Task: estimate the DFT-r2SCAN result for Zr6GeTe2 [P-62m].
Answer: real part ε_1 of the complex permittivity for 633 nm light -5.5 and imaginary part of the relative permittivity at 633 nm 31

Q: What does r2SCAN with HSE06 band edges give for O on P's site in BaPt2P3 [P21/c] (site 4e at 0.07 0.12 0.57, in the growth that favours it most) (remark: further charges may be stable)?
A: The defect formation enthalpy with the Fermi energy at midgap is 2.37 eV.

Q: What does r2SCAN shifted to the HSE06 gap give for CaAc2ZrO6 [P21/c]?
A: The refractive index in the long-wavelength limit is 1.98, the ε_inf is 3.94, the RI at 589 nm is 2.02, the long-wavelength Δn is 0.028, the birefringence at a wavelength of 589 nm is 0.030 and the Abbe value is 45.

Q: What does r2SCAN+rVV10 give for the (111) surface of CuHgInTe3 [Cm]?
A: The E_surf is 0.45 J/m².

Task: estimate the r2SCAN+rVV10 result for At₄Ba₄Ge [C2/m].
Answer: mean net atomic charge of Ba from Bader analysis 1.32 e, mean net atomic charge of Ge from Bader analysis -2.16 e and mean net atomic charge of At from Bader analysis -0.77 e

Q: What does DFT-r2SCAN give for ordered Zr₀.₅Ti₀.₅C [R3̄m]?
A: The Ti NQCC (absolute value) is 2.18 MHz, the position of the highest-frequency peak in the titanium NQR spectrum is 0.468 MHz, the V_zz(C) is 0.09 ×10²¹ V/m² and the C-site field-gradient asymmetry parameter is 0.00.

Q: What does r2SCAN with HSE06 band edges give for Mg on Na's site in Na4AgF5 [Immm] (site 4i at 0 0 0.2, in the growth that favours it most) (remark: further charges may be stable)?
A: The formation energy at the VBM for charge state +1 is 0.09 eV.

Q: What does DFT-HSE06 give for MnS₆Ti₂ [C2/m]?
A: The theoretical min. direct gap is 0.89 eV.

Q: What does DFT-r2SCAN give for palladium monotelluride [R3m]?
A: The real part ε_1 of the complex permittivity for 633 nm light is -4.8 and the imaginary part of the relative permittivity at 633 nm is 20.

Task: estimate the DFT-r2SCAN result for DyF₆K₃ [P3m1].
Answer: mean atomic volume 20.8 A^3/atom

Q: What does the study of a defect (r2SCAN+rVV10, against HSE06's band edges) give for Cd on In's site in CuAu-ordered InGaSb2 [P-4m2]?
A: The formation energy of the defect with the Fermi level at mid-gap, under growth conditions that favour it is 0.26 eV.

Q: What does HSE06 + spin-orbit coupling give for hole carriers in CuIn₄S₈Sb [R3m]?
A: The highest power factor normalised by the relaxation time at room temperature is 23 ×10¹⁰ W/(m K² s), the highest power factor normalised by the relaxation time at 600 K is 34 ×10¹⁰ W/(m K² s) and the highest power factor normalised by the relaxation time at 900 K is 39 ×10¹⁰ W/(m K² s).